{"compound": "Na2TlInSe4", "space_group": "I-4", "method": "r2SCAN+rVV10", "E_form [eV per atom]": -0.81}